DFT results

Experiment gives BaFeSi4O10 (P4/ncc) a = 7.495, c = 16.05 Å (gillespite, X-ray diffraction). Calculations on BaFeSi4O10 [P4/ncc] with optB86b-vdW yield a lattice constant a of 7.552 Å and a lattice constant c of 16.203 Å. Calculations on Ga3B2SbN3As3 [P31m] (at 3 GPa) with r2SCAN yield a lattice constant a of 6.015 Å, a lattice constant c of 5.557 Å, a density of 5.907 g/cm³, a mean distance to the nearest neighbour of 1.900 Å, a shortest distance from N to its first shell of neighbours of 1.518 Å and a longest distance from N to its first shell of neighbours of 2.297 Å. Calculations on Pt2SnTiSe8 [P3m1, #156] with r2SCAN+D3(BJ) yield a lattice constant a of 3.712 Å and a lattice constant c of 22.79 Å. Calculations on NbSi3C4 [Amm2, #38] (P = 6 GPa) with r2SCAN yield a lattice constant a of 3.111 Å, a lattice constant b of 6.356 Å, a lattice constant c of 8.960 Å, a density of 4.222 g/cm³, a mean distance to the nearest neighbour of 1.902 Å and a mean distance from the Nb site to its 4 nearest neighbours of 2.039 Å.